## Na10SrSn12 (space group I-43m, cubic), neutral Na-on-Sn antisite defect, 46-atom cell
vdW-DF-C09 results
remark: doubtful: the result may have an error that comes from the set-up or the analysis
max. atomic spin moment ms: 0.158 Bohr magnetons

## Rb2ReBr6 (space group Fm-3m, cubic)
revTPSS results
remark: not the ground state
max. atomic spin moment ms: 2.351 Bohr magnetons

## In2MnZnF6 (space group Fm-3m, cubic), +2% biaxial strain in the (110) plane, other dimensions held
OFR2 results
max. atomic spin moment ms: 4.575 Bohr magnetons

## U3Sb4 (space group I-43d)
DFT-PBEsol results
max. atomic spin moment ms: 1.854 Bohr magnetons
expt.: ordered moment 1.72 μB (Th3P4 type, for U, U1-4 sites, net moment along [001])

## CrTiCN (space group P-1), neutral C-on-N antisite, 32-atom cell
DFT-HSE06 results
remark: doubtful: the cells may differ in a second way, such as a distortion that only some of them made, so their differences needn't come from the stated change
max. atomic spin moment ms: 2.354 Bohr magnetons

## CsYMnCl6 (space group P-31c, trigonal)
DFT-HSE06 results
max. atomic spin moment ms: 4.585 Bohr magnetons
relative energy vs. P312 ordering: -0.053 meV per atom

## BaCu3O4 (space group Cmmm, orthorhombic), +4.5% uniaxial strain along [001], other dimensions held
sX-LDA results
remark: doubtful
max. atomic spin moment ms: 0.779 Bohr magnetons

## Ti2Si2O7 (space group C2/m), +2.25% uniaxial strain along [010]
DFT-HSE06 results
max. atomic spin moment ms: 0.904 Bohr magnetons

## BaFe2P4O14 (space group C2/c, monoclinic)
rev-vdW-DF2 results
remark: not the ground state
max. atomic spin moment ms: 4.084 Bohr magnetons

## NiO (space group R-3m, rhombohedral), -3% uniaxial strain along [1-100]
mBEEF results
max. atomic spin moment ms: 1.566 Bohr magnetons
strain energy per atom: 7.349 meV per atom
σ (uniaxial, tension positive): -7.094 GPa
expt.: unstrained NiO (rhombohedral, R-3m): ordered moment 2 μB (for Ni, neutron diffraction)

## La2VNiO6 (space group R-3), -0.5% biaxial strain in the (0001) plane
DFT-HSE06 results
remark: not the ground state
max. atomic spin moment ms: 1.690 Bohr magnetons

## NiF3 (space group R-3)
DFT-PBEsol results
max. atomic spin moment ms: 1.234 Bohr magnetons

## C6H8Cl6Cu2N4 (space group P-1, triclinic), -0.8% biaxial strain in the (001) plane
rVV10 results
remark: not the ground state
max. atomic spin moment ms: 0.518 Bohr magnetons
strain energy per atom: 0.271 meV per atom
mean in-plane stress σ∥ (positive = tensile): -0.314 GPa

## HfVPtS6 (space group Cm)
DFT (LDA) results
max. atomic spin moment ms: 0.953 Bohr magnetons

## Cu2Cr3SbS8 (space group R-3m, rhombohedral)
HSE12 results
max. atomic spin moment ms: 2.982 Bohr magnetons

## YNiF5 (space group C2/c, monoclinic), (100) face, 8.1 Å film
DFT-r2SCAN results
remark: not the ground state
max. atomic spin moment ms: 1.737 Bohr magnetons